| crystal | symmetry | system | functional | remark | result |
|---|---|---|---|---|---|
| clinopyroxene CaZnGe2O6 | C2/c | In substituting for Ge, 1 in 8 | r²SCAN | - | unit-cell parameter a 10.29 angstrom; b-axis lattice constant 8.968 angstrom; unit-cell edge length c 5.452 angstrom; ⟨d⟩ from the doped site to its 4 NNs 2.036 angstrom; volumetric strain based on volume per atom 1.738 % |
| tetragonal Pt3Ge (112)/half-Heusler VFeSb (110) | - | - | r2SCAN+rVV10 | this method failed a lab check: work of separation | work of interfacial separation 3.27 J/m^2 |